## CuFeCl4 [#112]
r2SCAN+U+rVV10 results
theoretical min. direct gap: 1.22 eV

## TlAuTe [#198]
HSE06 results
theoretical min. direct gap: 1.37 eV

## (NF3)(BrF5) [Cmc21]
HSE06 results
theoretical min. direct gap: 5.58 eV

## K2ZnSiO4 [#82]
LDA results
theoretical min. direct gap: 4.12 eV

## tetragonal CoSe [#129]
HSE06 results
theoretical min. direct gap: 1.29 eV

## RbLa(O2)2 [#140], spin-unpolarized
HSE06 results
theoretical min. direct gap: 5.14 eV
density ρ: 4.23 g/cc

## MoO2Br2 [Cc]
vdW-DF3-opt2 results
theoretical min. direct gap: 1.04 eV

## TlHS [#4]
HSE06+D3 results
theoretical min. direct gap: 2.43 eV
density ρ: 6.14 g/cc
signed distance to the hull of all other phases (positive above): 24 meV/atom

## Cs3As [#194]
HSE06 results
theoretical min. direct gap: 0.62 eV

## Cs2LuCl5 [#70]
PBE results
theoretical min. direct gap: 4.95 eV

## NaTaSe2 [P63/mmc]
HSEsol results
theoretical min. direct gap: 1.73 eV
density ρ: 7.68 g/cc
signed distance to the hull of all other phases (positive above): -23 meV/atom

## Cs2KRhF6 [#225]
HSE06 results
theoretical min. direct gap: 4.69 eV